We ran phonons alone in PBEsol, at 300 K on BaHg (space group #221) and found that its electronic mean free path ℓ at T = 300 K is 6.9 nm.
We ran phonons alone in PBEsol, at 300 K on La3AlBr3 (space group Pm-3m) and found that its electronic mean free path ℓ at T = 300 K is 19.1 nm.
When SrRu2P2 (space group #139) is calculated with phonons alone in PBEsol, at 300 K, the electronic mean free path ℓ at T = 300 K is 8.6 nm.
When La2TeI2 (space group #166) is calculated with phonons alone in PBEsol, at 300 K, the electronic mean free path ℓ at T = 300 K is 5.0 nm.
When ScRh2In (space group #123) is calculated with phonons alone in PBEsol, at 300 K, the electronic mean free path ℓ at T = 300 K is 14.7 nm.
When ReO3 (space group P6322) is calculated with phonons alone in PBEsol, at 300 K, the electronic mean free path ℓ at T = 300 K is 16.7 nm.
When Y2CoRuGa (space group #44) is calculated with phonons alone in PBEsol, at 300 K, the electronic mean free path ℓ at T = 300 K is 4.9 nm.
When SrCo2GeSi (space group #107) is calculated with phonons alone in PBEsol, at 300 K, the electronic mean free path ℓ at T = 300 K is 11.6 nm.
We ran phonons alone in PBEsol, at 300 K on CrB-type vanadium monoboride and found that its electronic mean free path ℓ at T = 300 K is 15.4 nm.
We ran phonons alone in PBEsol, at 300 K on CaNi2Zn3 (space group #191) and found that its electronic mean free path ℓ at T = 300 K is 10.0 nm.
We ran phonons alone in PBEsol, at 300 K on KCu2Se2 (space group #139) and found that its electronic mean free path ℓ at T = 300 K is 5.0 nm.
We ran phonons alone in PBEsol, at 300 K on ScNb3H8 (space group #221) and found that its electronic mean free path ℓ at T = 300 K is 4.6 nm.